cubic AlAs
functional: PBEsol, at 300 K with vibrations, on the crystal relaxed again in that
cell volume V: 183.8 Å³
number of atoms in the cell: 8

GaLaO₃ (Pm-3m, no. 221)
functional: HSE06
unit cell volume: 58.11 Å³
number of atoms in the cell: 5
volume per atom: 11.62 Å³

Lu₂O₇Si₂ (C2/m, no. 12)
functional: PBEsol
unit cell volume: 276.3 Å³
number of atoms in the cell: 22

Bi₂Br₂CaCdS₄ (C2/m, no. 12)
functional: r2SCAN
unit-cell volume: 530.2 Å³
number of atoms in the cell: 20

BN₂Sc (P4/mmm, no. 123)
functional: PET-MAD-S 1.6 (machine-learned potential)
cell volume: 37.47 Å³
number of formula units Z: 1
volume per atom: 9.368 Å³

GeMnSc (Pnma, no. 62)
functional: PET-OMat-S (machine-learned potential)
volume of the conventional unit cell (Z = 4): 199.9 Å³

HfO₉Pb₃SnZr (Pm, no. 6)
functional: PET-OMat-S (machine-learned potential)
cell volume (15 atoms): 219.5 Å³

AuBaSb (P6₃/mmc, no. 194)
functional: LDA
unit cell volume (Z = 2): 175.4 Å³
volume per atom: 29.23 Å³